DFT results

DFT-r2SCAN predicts that monoclinic In2Ba5 [C2/c] has a net moment of 0.00 μB per atom.
DFT-PBEsol predicts that tetragonal Co4Nb2V5Hf [I4/mmm] has a net moment of 0.44 μB per atom.
DFT-r2SCAN gives LaRuF6 [Fm-3m] a net moment of 0.00 μB per atom.
r2SCAN+U gives monoclinic Li6NiFeC2O14P2 [Pm] a net moment of 0.00 μB per atom.
HSE06+D3 gives C13H7NF4 [P-1] a net moment of 0.00 μB per atom.
LDA+U gives a two-dimensional structure of orthorhombic CrSCl [Pmmn] (2-layer slab) a net moment of 1.00 μB per atom.
r2SCAN+rVV10 predicts that tetragonal GaIn3Sb4 [I-42m] has a net moment of 0.00 μB per atom.
DFT-r2SCAN predicts that tetragonal V5GeSi2 [I4/mcm] has a net moment of 0.00 μB per atom.
r2SCAN+rVV10 gives trigonal SnPrNaSeS2 [P3m1] (remark: 4f moments left out) a net moment of 0.00 μB per atom.
DFT-HSE06 predicts that calciotantite (Ta4CaO11) has a net moment of 0.00 μB per atom.
r2SCAN+rVV10 gives cubic Be7Cd24LiSe32 [P-43m] a net moment of 0.00 μB per atom.
DFT-r2SCAN predicts that orthorhombic Zr2Ge3 [Immm] has a net moment of 0.00 μB per atom.